DFT-HSE06 gives Si on Sc's site next to a vacancy of Sc in cubic Sc2O3 (space group Ia-3) (remark: shallow levels aren't counted) a lowest stable charge of -4 e. DFT-HSE06 predicts that Ti on Hf's site next to a vacancy of Si in HfSiO4 (space group I41/amd) (remark: the host may rearrange around Ti_Hf–v_Si(-5); Ti_Hf–v_Si(-5) may not be converged; Ti_Hf–v_Si can rearrange into a lower defect; shallow levels aren't counted) has a lowest stable charge of -5 e.